Task: estimate the PBEsol result for orthorhombic Zn4Au3InNi8 [Immm, No. 71].
Answer: cell volume 409.4 Å³ and number of atoms in the cell 32

Q: What does r2SCAN give for SnCd5Se5Te [P3m1] (remark: doubtful)?
A: The volume of the conventional unit cell (12 atoms) is 293.7 Å³.

Q: What does PBE give for rhombohedral indium gallium zinc oxide [R3m, No. 160]?
A: The volume of the conventional unit cell (hexagonal axes, 21 atoms) is 255.8 Å³.

Q: What does r²SCAN+rVV10 give for AuVCl6 [P-1]?
A: The cell volume V (8 atoms) is 181.3 Å³ and the volume per atom is 22.66 Å³.